Simulation summary

## Ga3Ir4Co (space group I4/mmm)
r2SCAN meta-GGA results
calculated band gap with spin-orbit coupling: 0.00 eV

## DyLiS2 (space group R-3m)
r2SCAN meta-GGA results
vibrational free energy (50 K): 35 meV/atom
vibrational free energy (100 K): 32 meV/atom
vibrational free energy (200 K): 15 meV/atom
vibrational free energy (298 K): -12 meV/atom
vibrational free energy (600 K): -137 meV/atom
vibrational free energy (1000 K): -362 meV/atom